Calculated properties

Formula  Space group  Theory  Distance to the convex hull [meV/atom]  E$_{coh}$ per atom [eV/atom]  Density of states at the Fermi energy [per eV per atom]  Sommerfeld constant without mass enhancement [mJ/(mol K²)]  Density [g cm⁻³]  E$_{form}$ (SOC) [eV/atom]
BaPtGa$_{3}$  Cmcm, no. 63  r2SCAN meta-GGA  0.0  3.97  0.34  4.00  8.30  -0.708